Calculated properties

According to r2SCAN, ScHf2TiP4 (P2/m) has a mean atoms-in-molecules (AIM) charge on Sc of 1.64 e, a mean atoms-in-molecules (AIM) charge on Hf of 1.85 e, a mean atoms-in-molecules (AIM) charge on Ti of 1.53 e and a mean atoms-in-molecules (AIM) charge on P of -1.72 e.